orthorhombic Na2AgI3 in Immm; r²SCAN; unit cell volume: 382.3 Å³; number of atoms in the cell: 12
TaNbBi2 in Pc; PW91; unit cell volume: 187.8 Å³; number of formula units Z: 2
cubic Ti6TlSnC2 in Fm-3m; LDA; unit cell volume: 577.5 Å³; number of atoms in the cell: 40
cubic HgCr2S4 in Fd-3m; r2SCAN0; unit cell volume: 1085 Å³; number of atoms in the cell: 56
orthorhombic Zr2ZnO in Cmcm; r²SCAN; unit cell volume (Z = 4): 246.5 Å³
LiGa(SO4)2 in C2/m; r²SCAN; unit cell volume (24 atoms): 262.3 Å³
hexagonal Sc2Ru12P7 in P-6; r²SCAN; unit cell volume: 290.6 Å³; number of formula units Z: 1
triclinic MnSnF6 in P-1; r²SCAN; unit cell volume: 116.3 Å³; number of atoms in the cell: 8
hexagonal Ti2IrAl3 in P6_3/mmc; r²SCAN; unit cell volume: 185.9 Å³; number of atoms in the cell: 12; volume per atom: 15.49 Å³
cubic Ta3Zn in Pm-3n; PET-MAD-S 1.6 (machine-learned potential); unit cell volume: 135.3 Å³; number of formula units Z: 2
cubic Cs2TeI6 in Fm-3m; PET-MAD-S 1.6 (machine-learned potential); unit cell volume: 1663 Å³; number of formula units Z: 4
orthorhombic ScFe2BC in Cmcm; r²SCAN; unit cell volume: 214.6 Å³; number of formula units Z: 4; volume per atom: 10.73 Å³
rhombohedral PbGeCTe in R3m; LDA; unit cell volume (hexagonal axes, 12 atoms): 252.3 Å³
tetragonal FeO(SeO4) in P4/n; r2SCAN+U; unit cell volume (14 atoms): 158.9 Å³
rhombohedral Rb2HgZrCl6 in R-3; r2SCAN+rVV10; unit cell volume (hexagonal axes, Z = 3): 959.7 Å³
wolframite-type InVO4 in P2/c; PET-OMAD-S (machine-learned potential); unit cell volume: 131.5 Å³; number of atoms in the cell: 12